Calculated properties

[r2SCAN+rVV10] Sb2S3 (C2/m), at 300 K: 100 × F_cubic/F_harmonic at classical thermal displacements = 18, percentage contribution of four-phonon processes to the scattering of heat-carrying phonons = 15, 100 × κC/(κP + κC) = 14
[r2SCAN+U] ScIn2VO6 (R3), at 300 K: 100 × F_cubic/F_harmonic at classical thermal displacements = 16, percentage contribution of four-phonon processes to the scattering of heat-carrying phonons = 3, 100 × κC/(κP + κC) = 8
[r2SCAN] LiEuO2 (Pnma), at 300 K: 100 × F_cubic/F_harmonic at classical thermal displacements = 19, percentage contribution of four-phonon processes to the scattering of heat-carrying phonons = 14, 100 × κC/(κP + κC) = 12
[r2SCAN] half-Heusler ZrRuTe, at 600 K: 100 × F_cubic/F_harmonic at classical thermal displacements = 18, percentage contribution of four-phonon processes to the scattering of heat-carrying phonons = 9, 100 × κC/(κP + κC) = 1
[r2SCAN] AlB2-type YB2 (P6/mmm), at 300 K: 100 × F_cubic/F_harmonic at classical thermal displacements = 13, percentage contribution of four-phonon processes to the scattering of heat-carrying phonons = 6, 100 × κC/(κP + κC) = 0.00
[r2SCAN+rVV10] MgInGaSe4 (I-4), at 600 K: 100 × F_cubic/F_harmonic at classical thermal displacements = 27, percentage contribution of four-phonon processes to the scattering of heat-carrying phonons = 14, 100 × κC/(κP + κC) = 4
[r2SCAN+U] NiCoFeO4 (Imma), at 300 K: 100 × F_cubic/F_harmonic at classical thermal displacements = 16, percentage contribution of four-phonon processes to the scattering of heat-carrying phonons = 2, 100 × κC/(κP + κC) = 1
[r2SCAN] Th2PON (P3m1), at 300 K: 100 × F_cubic/F_harmonic at classical thermal displacements = 12, percentage contribution of four-phonon processes to the scattering of heat-carrying phonons = 4, 100 × κC/(κP + κC) = 1
[r2SCAN+U] Ga2V2O7 (C2/c), at 300 K: 100 × F_cubic/F_harmonic at classical thermal displacements = 16, percentage contribution of four-phonon processes to the scattering of heat-carrying phonons = 9, 100 × κC/(κP + κC) = 23
[r2SCAN] Ba3B2N4 (P212121), at 300 K: 100 × F_cubic/F_harmonic at classical thermal displacements = 18, percentage contribution of four-phonon processes to the scattering of heat-carrying phonons = 22, 100 × κC/(κP + κC) = 36
[r2SCAN+U] Be3Mn4Ge3O12S (P-43n), at 300 K: 100 × F_cubic/F_harmonic at classical thermal displacements = 16, percentage contribution of four-phonon processes to the scattering of heat-carrying phonons = 5, 100 × κC/(κP + κC) = 4
[r2SCAN+rVV10] Sc2S3-type Lu2Se3, at 300 K: 100 × F_cubic/F_harmonic at classical thermal displacements = 17, percentage contribution of four-phonon processes to the scattering of heat-carrying phonons = 4, 100 × κC/(κP + κC) = 5
[r2SCAN+U] Ba2FeAs2O6 (C2/m), at 300 K: 100 × F_cubic/F_harmonic at classical thermal displacements = 18, percentage contribution of four-phonon processes to the scattering of heat-carrying phonons = 12, 100 × κC/(κP + κC) = 15
[r2SCAN] double perovskite La2MgTiO6, at 300 K: 100 × F_cubic/F_harmonic at classical thermal displacements = 13, percentage contribution of four-phonon processes to the scattering of heat-carrying phonons = 6, 100 × κC/(κP + κC) = 13
[r2SCAN] beta-HfB2O5, at 600 K: 100 × F_cubic/F_harmonic at classical thermal displacements = 14, percentage contribution of four-phonon processes to the scattering of heat-carrying phonons = 5, 100 × κC/(κP + κC) = 14
[r2SCAN] CaZrN2 (R-3m), at 300 K: 100 × F_cubic/F_harmonic at classical thermal displacements = 12, percentage contribution of four-phonon processes to the scattering of heat-carrying phonons = 8, 100 × κC/(κP + κC) = 2
[r2SCAN] Nb2B3 (Cmcm), at 300 K: 100 × F_cubic/F_harmonic at classical thermal displacements = 12, percentage contribution of four-phonon processes to the scattering of heat-carrying phonons = 3, 100 × κC/(κP + κC) = 0.00
[r2SCAN+U] SrLaCrO4 (I4mm), at 300 K: 100 × F_cubic/F_harmonic at classical thermal displacements = 13, percentage contribution of four-phonon processes to the scattering of heat-carrying phonons = 10, 100 × κC/(κP + κC) = 6
[r2SCAN+U] CaFeGaO4 (Cmcm), at 600 K: 100 × F_cubic/F_harmonic at classical thermal displacements = 25, percentage contribution of four-phonon processes to the scattering of heat-carrying phonons = 11, 100 × κC/(κP + κC) = 7
[r2SCAN] wurtzite GaP (P63mc), at 600 K: 100 × F_cubic/F_harmonic at classical thermal displacements = 22, percentage contribution of four-phonon processes to the scattering of heat-carrying phonons = 32, 100 × κC/(κP + κC) = 0.00
[r2SCAN] YF3 (Cmcm), at 300 K: 100 × F_cubic/F_harmonic at classical thermal displacements = 15, percentage contribution of four-phonon processes to the scattering of heat-carrying phonons = 4, 100 × κC/(κP + κC) = 6
[r2SCAN] BaZn3Sn4O12 (Im-3), at 600 K: 100 × F_cubic/F_harmonic at classical thermal displacements = 22, percentage contribution of four-phonon processes to the scattering of heat-carrying phonons = 14, 100 × κC/(κP + κC) = 23
[r2SCAN] L10 MnGa (P4/mmm), at 600 K: 100 × F_cubic/F_harmonic at classical thermal displacements = 25, percentage contribution of four-phonon processes to the scattering of heat-carrying phonons = 26, 100 × κC/(κP + κC) = 2
[r2SCAN] Na2YbGeO4 (I-42m), at 300 K: 100 × F_cubic/F_harmonic at classical thermal displacements = 20, percentage contribution of four-phonon processes to the scattering of heat-carrying phonons = 5, 100 × κC/(κP + κC) = 2